We ran r2SCAN+rVV10 on orthorhombic MoO3(100) on top of tetragonal HfO2(100) and found that its work of separation (WoS) is 0.66 J/m2, its d_min (film–substrate) is 2.23 Å and its interface dipole potential is 0.60 eV.